Hg1 Pb3 Sn2 Te6 in C2/m, No. 12 by HSE06 (remark: without LO-TO splitting) => ω_max(Γ) 112 cm-1
Al2 Te3 in I41md, No. 109 by WC => calculated band gap Eg 1.55 eV [measured: Al2 Te3 (phase not stated): band gap 2.5 eV]
F6 Fr2 Ga1 Tl1 in Fm-3m, No. 225 by r2SCAN shifted to the HSE06 gap => long-wavelength refractive index 1.66, ion-clamped dielectric constant 2.75, refractive index at 589 nm 1.68, Abbe coefficient 48, photon energy at which the direct absorption coefficient reaches 1 μm⁻¹ 6.53 eV, calculated absorption onset energy minus bandgap 0.35 eV
(110) Ag4 Au1 Zn4 surface in I4/mmm, No. 139, 12.4 Å thin film by SevenNet-0 (machine-learned potential) => surface energy σ 0.81 J m-2
Ge1 Te3 in P4/mmm, No. 123 by PBEsol => mean atomic volume 28.9 Å3/atom
film of hexagonal WC(10-10) on TiO2(100) [P42/mnm] by r2SCAN+rVV10 (remark: this method failed a lab check: work of separation) => work of interfacial separation 0.696 J m-2
K1 Nb1 S2 in P63/mmc, No. 194, Nb vacancy defect (Vac_Nb), defect formation energy minimized over growth conditions by r2SCAN with HSE06 band edges (remark: further charges may be stable) => formation energy at the VBM for charge state +1 4.58 eV, formation energy at the VBM for charge state 0 4.37 eV, formation energy at the VBM for charge state -1 4.60 eV, formation energy at the VBM for charge state -2 5.51 eV, formation energy at the VBM for charge state -3 6.97 eV
Ta3VC2As2 in P3m1 by r2SCAN => Ta 5d partial density of states at the Fermi level per eV per Ta atom 0.44, V 3d partial density of states at the Fermi level per eV per V atom 1.04, C 2p partial density of states at the Fermi level per eV per C atom 0.074, As 4s partial density of states at the Fermi level per eV per As atom 0.014, As 4p partial density of states at the Fermi level per eV per As atom 0.15
As2 S9 in R32, No. 155 by DD-RSH-CAM with spin-orbit coupling => calculated band gap Eg 4.62 eV
BeTe(001)/ZrB2 interface by r2SCAN => interfacial energy 1.59 J m-2
Hf1 Lu1 Nb1 O6 in P-31c, No. 163 by r2SCAN => conduction-band effective mass 1.45 m_e
Ba2 Cu2 Nd2 O11 Ti2 in P4/mmm, No. 123 by r2SCAN => conduction-band effective mass 1.00 m_e